| compound | space group | functional | remark | result |
|---|---|---|---|---|
| trigonal EuAl2C2 | No. 164 | GGA-PBE | - | unit cell volume (5 atoms) 68.15 Å³ |
| Tb2Ge2O7 | P41212 | r²SCAN | - | unit-cell volume (44 atoms) 581.7 Å³; volume per atom 13.22 Å³ |
| Zn8In7Al8SbO32 | C2/m | r2SCANh | - | volume of the unit cell (112 atoms) 1294 Å³; volume per atom 11.55 Å³ |
| tetragonal LaRh2IrB | No. 123 | r²SCAN | - | volume of the unit cell (5 atoms) 77.90 Å³ |
| Y4CuIn3 | P4/mmm | r²SCAN | - | volume of the conventional unit cell 200.6 Å³; number of atoms in the cell 8 |
| Ga4BSb5 | Imm2 | HSE | - | unit cell volume 527.9 Å³; number of formula units Z 2; volume per atom 26.40 Å³ |
| rhombohedral Li4NpTa3N8 | No. 166 | r²SCAN | - | conventional cell volume (hexagonal axes) 527.0 Å³; number of atoms in the cell 48; volume per atom 10.98 Å³ |
| triclinic Ni10SiGe | No. 2 | SevenNet-l3i5 (machine-learned potential) | - | cell volume 131.8 Å³; number of atoms in the cell 12 |
| InGa5P6 | Cm | GGA-PBE | - | volume of the conventional unit cell (24 atoms) 522.2 Å³; volume per atom 21.76 Å³ |
| hexagonal Sc3Zn4Si2 | No. 189 | OFR2 | - | volume of the conventional unit cell 145.4 Å³; number of formula units Z 1 |
| cubic MnFe2 | No. 227 | r²SCAN | - | unit cell volume (Z = 8) 311.5 Å³ |
| hexagonal ZrCuGa | No. 194 | r²SCAN | - | volume of the conventional unit cell 98.76 Å³; number of formula units Z 2 |
| trigonal Ta2W3Mo4 | No. 164 | GGA-PBEsol | - | cell volume V 142.8 Å³; number of formula units Z 1 |
| tetragonal MgZr2Zn2 | No. 127 | r²SCAN | - | cell volume 191.8 Å³; number of formula units Z 2 |
| tetragonal Ba3Ti2O6 | No. 139 | HSE | - | volume of the unit cell (22 atoms) 342.4 Å³; volume per atom 15.56 Å³ |
| full-Heusler TiCo2Ga | - | AM05 | - | unit-cell volume (16 atoms) 189.5 Å³; volume per atom 11.84 Å³ |
| Al2AsSb | P-4m2 | GGA-PBEsol | - | unit cell volume 104.0 Å³; number of formula units Z 1 |
| monoclinic Tl3Ac2NpS6 | No. 12 | r2SCAN+rVV10 | - | conventional cell volume 709.9 Å³; number of atoms in the cell 24 |
| hexagonal PdCu15 | No. 187 | GGA-PBEsol | - | cell volume V 185.2 Å³; number of atoms in the cell 16 |
| LuPd2Sn | Fm-3m | GGA-PBEsol | - | unit cell volume 290.4 Å³; number of atoms in the cell 16 |
| rhombohedral Rh3Ga4Ge3 | No. 166 | GGA-PBEsol | - | cell volume V (hexagonal axes, Z = 6) 967.2 Å³ |
| orthorhombic NbMoN2 | No. 25 | GGA-PBEsol | - | unit cell volume (Z = 1) 40.88 Å³ |
| trigonal SiC2 | No. 164 | GGA-PBEsol | - | unit cell volume 54.60 Å³; number of atoms in the cell 6; volume per atom 9.099 Å³ |
| orthorhombic Y2SbVO7 | No. 74 | PBE+U | - | cell volume (Z = 4) 551.8 Å³ |
| tetragonal HfTiIr4Zn2 | No. 119 | GGA-PBEsol | - | conventional cell volume 467.2 Å³; number of formula units Z 4 |
| monoclinic Nd2SiS5 | No. 14 | HSE | - | unit cell volume 720.6 Å³; number of atoms in the cell 32 |
| hexagonal diamond Sn | P63/mmc | r²SCAN | - | conventional cell volume 141.6 Å³; number of atoms in the cell 4; volume per atom 35.39 Å³ |
| trigonal In2GaAs2Sb | No. 156 | PET-OMAD-S (machine-learned potential) | - | volume of the conventional unit cell (Z = 1) 170.6 Å³ |
| palmierite-type Sr3V2O8 | - | HSE | - | cell volume (hexagonal axes) 550.7 Å³; number of atoms in the cell 39 |
| trigonal Ti2In | No. 164 | r²SCAN | - | cell volume V (Z = 2) 112.0 Å³; volume per atom 18.66 Å³ |
| orthorhombic PtPd3 | No. 25 | HSE12s | doubtful | unit cell volume 59.85 Å³; number of atoms in the cell 4 |
| orthorhombic InTaO4 | No. 63 | PET-OMAD-S (machine-learned potential) | - | cell volume (Z = 4) 355.2 Å³; volume per atom 14.80 Å³ |